First-principles data

According to MACE-MPA-0 (machine-learned potential), RbSmS2 (R-3m) has a cell volume (hexagonal axes) of 349.7 Å³ and a number of formula units Z of 3.

At the DFT-r2SCAN level, La4Ag3Au (P4/mmm) shows a cell volume of 219.9 Å³ and a number of atoms in the cell of 8.

According to AM05, InPb (Fddd) has a cell volume of 457.9 Å³ and a number of atoms in the cell of 16.

At the DFT-r2SCAN level, Ra2CdWO6 (Fm-3m) shows a cell volume of 605.2 Å³, a number of atoms in the cell of 40 and a volume per atom of 15.13 Å³.

At the DFT-HSE06 level, CuZn2InSe4 (I-42m) shows a cell volume (16 atoms) of 384.2 Å³.

At the PET-OMat-S (machine-learned potential) level, Ni4Al3Pt (Im-3m) shows a cell volume (16 atoms) of 198.5 Å³.

At the GAM level, AlB2-type ZrB2 (P6/mmm) shows a cell volume of 29.19 Å³ and a number of formula units Z of 1.

At the DFT-r2SCAN level, Pb2ZnS3 (I4/mmm) shows a cell volume of 292.4 Å³ and a number of formula units Z of 2.